Li4NH (I41/a) by r²SCAN => cell volume V 229.6 Å³, number of formula units Z 4
ZnCd$_{2}$F$_{2}$Br$_{4}$ (Immm) by GGA-PBEsol => cell volume V 486.4 Å³, number of formula units Z 2